DFT results

DFT (r2SCAN) gives ZnCu₂Ni (space group C2/m) a ρλ along the worst axis of 10.5 ×10⁻¹⁶ Ω m².
DFT (r2SCAN) gives AgPt₄Y₂Ge₃ (space group P4̄m2) a ρλ along the worst axis of 23.0 ×10⁻¹⁶ Ω m².
DFT (r2SCAN) gives Mg14ZnGa (space group P-6m2) a ρλ along the worst axis of 14.7 ×10⁻¹⁶ Ω m².
DFT (r2SCAN) gives Pt₅MgSc₆ (space group Immm) a ρλ along the worst axis of 21.7 ×10⁻¹⁶ Ω m².
DFT (r2SCAN) predicts that Pd₈Sb₂S (space group C2/m) has a ρλ along the worst axis of 35.7 ×10⁻¹⁶ Ω m².
DFT (r2SCAN) predicts that PtSc₂Se (space group Cmcm) has a ρλ along the worst axis of 58.8 ×10⁻¹⁶ Ω m².
DFT (r2SCAN) gives SnSc₄C₂Sb (space group P6̄m2) a ρλ along the worst axis of 196 ×10⁻¹⁶ Ω m².
DFT (r2SCAN) predicts that Y2CoAl8 (space group P4/mmm) has a ρλ along the worst axis of 40.3 ×10⁻¹⁶ Ω m².